{"formula": "Er2Ni12As7", "sg": "P-6", "xc": "DFT-r2SCAN", "energy above the ground-state hull [meV per atom]": 0.0, "density of states at the Fermi level [per eV per atom]": 0.52, "bare linear specific-heat coefficient γb [mJ/(mol K²)]": 25.6, "ρ [g cm⁻³]": 9.20}